With DFT (r2SCAN), we obtain for BSe2 in Pnma a crystal density of 3.39 g/cc, an energy above the convex hull of competing phases of 9 meV per atom and a cohesion energy of 3.93 eV/atom.

With MACE-MPA-0+D3(BJ) (machine-learned potential), we obtain for bromosilane (SiH3Br) in Cmc2_1 (at 3 GPa) (remark: without LO-TO splitting) a highest optical phonon frequency at Γ of 2214 1/cm.